[DFT (PBEsol)] Na4Pt3 in #123: density = 8.12 g/cc, density of states at the Fermi level = 0.27 per eV per atom
[DFT (r2SCAN)] BZO in #140: density = 6.18 g/cc, atomization energy per atom = 6.85 eV per atom; vs measured: BaZrO3 (cubic perovskite, Pm-3m): density 6.24 g/cm³